DFT results

## Y5ZnIn4 (P4/mmm)
r2SCAN results
electron occupation of the 5p subshell per indium atom: 2.3
occupied In 5p band center relative to the Fermi level: -2.18 eV

## Ac2FeSnO6 (P2_1/c)
r2SCAN+U results
shortest Sn–O distance: 2.06 angstrom
shortest Fe–O distance: 2.07 angstrom
shortest Ac–O distance: 2.53 angstrom

## CuCNS (P63mc), Al substituting for Cu, 1 in 18
GAM results
remark: doubtful: it includes the strain energy of another functional's geometry
substitution energy: 3.72 eV

## Eu(OH)Br (C2/m)
r2SCAN results
mean Bader effective charge QB of Eu: 1.59 e
mean Bader effective charge QB of O: -1.34 e
mean Bader effective charge QB of H: 0.56 e
mean Bader effective charge QB of Br: -0.81 e

## Bi2SnS4 (R-3m)
r2SCAN+rVV10 results
computed lowest direct bandgap including spin-orbit interaction: 0.45 eV

## face-centered cubic Ag(100) grown on α-NdB3O6(10-1)
r2SCAN+rVV10 results
shortest nearest-neighbor distance across the interface: 2.61 angstrom
interface dipole: 0.636 eV

## AuSnTe (P2_13)
r2SCAN+rVV10 results
remark: metallic, and in good metals electrons carry most of the heat
B/G: 2.81
speed of longitudinal sound waves: 3.40 km/s
transverse acoustic velocity: 1.67 km/s
Debye velocity: 1.87 km/s
Debye temperature (ΘD): 189 K
κ_min: 0.43 W/m-K

## Au(001) bonded to TiO2(100) (rutile structure)
r2SCAN+rVV10 results
equilibrium interface separation deq: 2.52 angstrom

## NiCr3(OH)6Cl2 (R-3m)
HSE06 results
computed energy gap: 3.71 eV

## TiW2TaC4 (C2/m)
WC results
computed energy gap: 0.00 eV

## C28H28CoN2O12 (P-1)
r2SCAN+rVV10 results
absolute value of the nuclear quadrupole coupling constant of cobalt: 112 MHz
highest-frequency Co NQR line: 23.9 MHz

## Ir2HfAl (P4/mmm)
r2SCAN results
Im ε_inter at ħω = 3 eV: 15
Im ε_inter at ħω = 5 eV: 11

## RbBa2TaO5 (Immm), +0.8% (010) biaxial strain
r2SCAN+D3(BJ) results
εs: 54.1

## Ba8Bi4Zr3O24 (I4/mmm)
r2SCAN results
r²SCAN bandgap excluding SOC: 2.22 eV

## Sr6YGa(BO3)6 (R-3), n-type carriers
r2SCAN with spin–orbit coupling results
highest power factor normalised by the relaxation time at 300 K: 3.0 ×10¹⁰ W/(m K² s)
highest power factor normalised by the relaxation time at 600 K: 8.1 ×10¹⁰ W/(m K² s)
highest power factor normalised by the relaxation time at 900 K: 14 ×10¹⁰ W/(m K² s)

## U2O2IBr (P4mm)
r2SCAN+rVV10 results
absolute value of the nuclear quadrupole coupling constant of iodine: 28.8 MHz
highest-frequency I NQR line: 7.82 MHz
bromine electric field gradient (Vzz): -6.80 ×10²¹ V/m²
asymmetry parameter of the electric field gradient at Br: 0.00
absolute value of the nuclear quadrupole coupling constant of bromine: 50.8 MHz
highest-frequency Br NQR line: 25.4 MHz